First-principles data

According to DFT-r2SCAN, Ti2NbSiGe5 in C2, No. 5 has an average distance from the Nb site to its 10 nearest neighbors of 2.770 Å.